According to r2SCAN+rVV10, BrF in Cmc21 has a formation energy of -0.5 eV per atom.